With r2SCAN+rVV10, we obtain for BiIn₂Se₄ [P4/nnc] (for T = 300 K) a median mean free path (MFP) of heat-conducting phonons of 37 nm, a median vg of heat-carrying phonons of 1.3 km s⁻¹ and a median relaxation time of heat-carrying phonons of 32 ps.
With r2SCAN+U, we obtain for Ba₂CrNbO₆ [P6₃/mmc] (for T = 300 K) a median mean free path (MFP) of heat-conducting phonons of 78 nm, a median vg of heat-carrying phonons of 3.2 km s⁻¹ and a median relaxation time of heat-carrying phonons of 16 ps.
With r2SCAN, we obtain for YZrO₃ [C2] (for T = 300 K) a median mean free path (MFP) of heat-conducting phonons of 31 nm, a median vg of heat-carrying phonons of 3.6 km s⁻¹ and a median relaxation time of heat-carrying phonons of 7.7 ps.
With r2SCAN, we obtain for thallium(I) periodate [I4₁/a] (for T = 300 K) a median mean free path (MFP) of heat-conducting phonons of 7.2 nm, a median vg of heat-carrying phonons of 1.3 km s⁻¹ and a median relaxation time of heat-carrying phonons of 4.7 ps.
With r2SCAN, we obtain for ZnBe₃O₄ [I4̄2m] (for T = 600 K) a median mean free path (MFP) of heat-conducting phonons of 28 nm, a median vg of heat-carrying phonons of 4.5 km s⁻¹ and a median relaxation time of heat-carrying phonons of 6.3 ps.
With r2SCAN, we obtain for MgHfWO₆ [P4₂nm] (for T = 600 K) a median mean free path (MFP) of heat-conducting phonons of 14 nm, a median vg of heat-carrying phonons of 2.9 km s⁻¹ and a median relaxation time of heat-carrying phonons of 3.3 ps.
With r2SCAN, we obtain for ordered BaHf₀.₅Zr₀.₅N₂ [P4mm] (for T = 300 K) a median mean free path (MFP) of heat-conducting phonons of 12 nm, a median vg of heat-carrying phonons of 2.3 km s⁻¹ and a median relaxation time of heat-carrying phonons of 7.1 ps.
Calculations on Sr₃Bi₂Te₂S₄ [R3̄m] (for T = 300 K) with r2SCAN+rVV10 yield a median mean free path (MFP) of heat-conducting phonons of 26 nm, a median vg of heat-carrying phonons of 1.6 km s⁻¹ and a median relaxation time of heat-carrying phonons of 18 ps.
With r2SCAN+rVV10, we obtain for Au2Se [P4/nmm] (at 300 K) a median mean free path (MFP) of heat-conducting phonons of 8.3 nm, a median vg of heat-carrying phonons of 1.2 km s⁻¹ and a median relaxation time of heat-carrying phonons of 7.2 ps.
With r2SCAN, we obtain for Co [P4132] (at 300 K) a median mean free path (MFP) of heat-conducting phonons of 2.2 nm, a median vg of heat-carrying phonons of 1.9 km s⁻¹ and a median relaxation time of heat-carrying phonons of 0.91 ps.
With r2SCAN+rVV10, we obtain for Rb₂MnTe₂ [Ibam] (for T = 300 K) a median mean free path (MFP) of heat-conducting phonons of 15 nm, a median vg of heat-carrying phonons of 1.3 km s⁻¹ and a median relaxation time of heat-carrying phonons of 8.6 ps.
Calculations on Ru₂HfSi [Fm3̄m] (for T = 300 K) with r2SCAN yield a median mean free path (MFP) of heat-conducting phonons of 28 nm, a median vg of heat-carrying phonons of 2.6 km s⁻¹ and a median relaxation time of heat-carrying phonons of 11 ps.
Calculations on RbYTe₂ [P6₃/mmc] (for T = 600 K) with r2SCAN+rVV10 yield a median mean free path (MFP) of heat-conducting phonons of 7.3 nm, a median vg of heat-carrying phonons of 1.6 km s⁻¹ and a median relaxation time of heat-carrying phonons of 5.2 ps.
With r2SCAN, we obtain for NbIrSn [F-43m] (at 600 K) a median mean free path (MFP) of heat-conducting phonons of 37 nm, a median vg of heat-carrying phonons of 2.5 km s⁻¹ and a median relaxation time of heat-carrying phonons of 12 ps.
With r2SCAN, we obtain for Pd₉Si₂ [Pnma] (for T = 300 K) a median mean free path (MFP) of heat-conducting phonons of 14 nm, a median vg of heat-carrying phonons of 2.0 km s⁻¹ and a median relaxation time of heat-carrying phonons of 5.6 ps.
With r2SCAN, we obtain for Mg3CdO4 [Pmn21] (at 600 K) a median mean free path (MFP) of heat-conducting phonons of 70 nm, a median vg of heat-carrying phonons of 3.0 km s⁻¹ and a median relaxation time of heat-carrying phonons of 21 ps.
Calculations on Zn2SiO4-V [Imma] (at 600 K) with r2SCAN yield a median mean free path (MFP) of heat-conducting phonons of 14 nm, a median vg of heat-carrying phonons of 3.6 km s⁻¹ and a median relaxation time of heat-carrying phonons of 4.0 ps.
Calculations on cotunnite-type barium hydride (for T = 300 K) with r2SCAN yield a median mean free path (MFP) of heat-conducting phonons of 23 nm, a median vg of heat-carrying phonons of 1.7 km s⁻¹ and a median relaxation time of heat-carrying phonons of 14 ps.
With r2SCAN, we obtain for CaSc₂TiO₆ [R3] (for T = 600 K) a median mean free path (MFP) of heat-conducting phonons of 23 nm, a median vg of heat-carrying phonons of 4.3 km s⁻¹ and a median relaxation time of heat-carrying phonons of 4.1 ps.
Calculations on NdSBr [P21/c] (at 300 K) with r2SCAN+rVV10 yield a median mean free path (MFP) of heat-conducting phonons of 11 nm, a median vg of heat-carrying phonons of 1.7 km s⁻¹ and a median relaxation time of heat-carrying phonons of 7.0 ps.
With r2SCAN+rVV10, we obtain for CsLaCdTe₃ [Cmcm] (for T = 300 K) a median mean free path (MFP) of heat-conducting phonons of 14 nm, a median vg of heat-carrying phonons of 1.2 km s⁻¹ and a median relaxation time of heat-carrying phonons of 11 ps.
Calculations on NaPr2OsO6 [P21/c] (at 300 K) with r2SCAN yield a median mean free path (MFP) of heat-conducting phonons of 40 nm, a median vg of heat-carrying phonons of 2.7 km s⁻¹ and a median relaxation time of heat-carrying phonons of 14 ps.
With r2SCAN+rVV10, we obtain for dysprosium(III) chloride [Cmcm] (for T = 600 K) a median mean free path (MFP) of heat-conducting phonons of 11 nm, a median vg of heat-carrying phonons of 2.2 km s⁻¹ and a median relaxation time of heat-carrying phonons of 4.8 ps.
With r2SCAN, we obtain for AlTiN₂ [P4/mmm] (for T = 600 K) a median mean free path (MFP) of heat-conducting phonons of 17 nm, a median vg of heat-carrying phonons of 5.8 km s⁻¹ and a median relaxation time of heat-carrying phonons of 2.7 ps.
With r2SCAN, we obtain for tetragonal palladium(II) oxide [P4₂/mmc] (for T = 300 K) a median mean free path (MFP) of heat-conducting phonons of 130 nm, a median vg of heat-carrying phonons of 3.1 km s⁻¹ and a median relaxation time of heat-carrying phonons of 34 ps.
Calculations on olivine ferric phosphate [Pnma] (for T = 300 K) with r2SCAN+U yield a median mean free path (MFP) of heat-conducting phonons of 45 nm, a median vg of heat-carrying phonons of 3.5 km s⁻¹ and a median relaxation time of heat-carrying phonons of 12 ps.
With r2SCAN, we obtain for Ba₃Cu₂O₅ [Immm] (for T = 300 K) a median mean free path (MFP) of heat-conducting phonons of 27 nm, a median vg of heat-carrying phonons of 2.6 km s⁻¹ and a median relaxation time of heat-carrying phonons of 10 ps.
With r2SCAN, we obtain for GaCr₄Se₈ [F4̄3m] (for T = 300 K) a median mean free path (MFP) of heat-conducting phonons of 71 nm, a median vg of heat-carrying phonons of 2.1 km s⁻¹ and a median relaxation time of heat-carrying phonons of 33 ps.
With r2SCAN, we obtain for BaO [P63/mmc] (at 300 K) a median mean free path (MFP) of heat-conducting phonons of 4.2 nm, a median vg of heat-carrying phonons of 2.0 km s⁻¹ and a median relaxation time of heat-carrying phonons of 2.5 ps.
With r2SCAN+rVV10, we obtain for TlTbP₂Se₆ [P2₁] (for T = 300 K) a median mean free path (MFP) of heat-conducting phonons of 37 nm, a median vg of heat-carrying phonons of 1.5 km s⁻¹ and a median relaxation time of heat-carrying phonons of 21 ps.
With r2SCAN, we obtain for KY₂CuS₄ [Cmcm] (for T = 600 K) a median mean free path (MFP) of heat-conducting phonons of 16 nm, a median vg of heat-carrying phonons of 2.5 km s⁻¹ and a median relaxation time of heat-carrying phonons of 5.5 ps.
Calculations on pyrite-type platinum pernitride (for T = 600 K) with r2SCAN yield a median mean free path (MFP) of heat-conducting phonons of 230 nm, a median vg of heat-carrying phonons of 3.7 km s⁻¹ and a median relaxation time of heat-carrying phonons of 49 ps.